[r2SCAN+U] LiNi2O4 (space group Imma): energy above the convex hull of competing phases = 198 meV/atom, total DOS at the Fermi energy = 0.23 per eV per atom